Simulation summary

Crystal; Symmetry; Functional; Result
scheelite-type strontium molybdate; -; HSE; "volume of the unit cell (24 atoms) 354.0 Å³; volume per atom 14.75 Å³"
orthorhombic Ca₂SeSO₆; #31; GGA-PBE; "volume of the unit cell (20 atoms) 292.7 Å³; volume per atom 14.64 Å³"
Au4Ga3Pb3; P3m1; GGA-PBEsol; "volume of the unit cell 226.3 Å³; number of formula units Z 1; volume per atom 22.63 Å³"
Sc3Ni2Ga; P4/mmm; r²SCAN; "volume of the unit cell (Z = 1) 99.71 Å³; volume per atom 16.62 Å³"
Sc3Ru2Ga4; C2/m; r²SCAN; volume of the unit cell (Z = 2) 305.1 Å³
LuSeF; P4/nmm; PET-MAD-S 1.6 (machine-learned potential); volume of the unit cell (Z = 2) 101.5 Å³
orthorhombic HfZrW₂Re₂; #44; GGA-PBE; volume of the unit cell (12 atoms) 216.9 Å³
tetragonal PdPb₂; #140; r²SCAN; "volume of the unit cell 283.9 Å³; number of formula units Z 4"